* film of MoP(101̄1) on NbB₂(101̄1), lattice match 2: r2SCAN+rVV10 W_sep 4.69 J m⁻², shortest interfacial contact distance 2.34 Å, CPD 0.270 eV
* tetragonal SbSe₄Sn₅ (space group I4/m, tetragonal): r2SCAN+rVV10 Drude plasma frequency 3.19 eV, square root of the mean-square Fermi velocity 5.69 ×10⁵ m/s, figure of merit ρ0λ 30.7 ×10⁻¹⁶ Ω m², lowest Drude plasma frequency 2.94 eV, ωp,max 3.63 eV, ρλ product along the best axis 26.6 ×10⁻¹⁶ Ω m²
* orthorhombic Cu₂Lu₂PbS₆Sr (space group Amm2, orthorhombic): MACE-MPA-0 (machine-learned potential) (remark: without LO-TO splitting) ω_max(Γ) 292 cm⁻¹
* monoclinic C₄RhSc₃ (space group C2/m, monoclinic): r2SCAN E_form -0.6 eV per atom
* half-Heusler NiSnTh: r2SCAN (remark: signs depend on the cell's orientation) piezoelectric modulus e14 0.66 C/m²
* monoclinic Ba₇F₈In₂Se₆ (space group C2/m, monoclinic), neutral F-site vacancy, Wyckoff 4i, x = 0.38, y = 0, z = 0.84, fluorine-rich growth: r2SCAN formation energy 4.9 eV
* orthorhombic SbSc₆Te₂ (space group Pnma, orthorhombic): r2SCAN (remark: metallic, and in good metals electrons carry most of the heat) ratio of bulk modulus to shear modulus 1.64, vl 5.15 km s⁻¹, S-wave velocity VS 2.99 km s⁻¹, Debye-averaged speed of sound 3.32 km s⁻¹, TD 343 K, κph,min 0.75 W m-1 K-1
* tetragonal Mn₃Ni₂ (space group P4/mmm, tetragonal), at a temperature of 300 K: r2SCAN (remark: metallic, and in good metals electrons carry most of the heat; the lattice part leaves out scattering by electrons, so may be too high) lattice thermal conductivity along the a axis 16 W m-1 K-1, LTC along the b-axis 16 W m-1 K-1, lattice thermal conductivity along [001] 8.3 W m-1 K-1